{"compound": "MgIn2", "space_group": "Cmmm", "method": "rev-vdW-DF2", "N(E) within ~0.2 eV of EF [states/eV per atom]": 0.407}
{"compound": "Ti4Ga3", "space_group": "P6/mmm", "method": "r2SCAN+D3(BJ)", "N(E) within ~0.2 eV of EF [states/eV per atom]": 0.378}
{"compound": "C15 TiCo2", "system": "+1.8% [001]/[110] shear strain", "method": "DFT-LDA", "N(E) within ~0.2 eV of EF [states/eV per atom]": 1.395}
{"compound": "(11-20) CrB2 surface", "space_group": "R-3m", "system": "4.3 Å slab", "method": "GGA-PBEsol", "N(E) within ~0.2 eV of EF [states/eV per atom]": 0.572}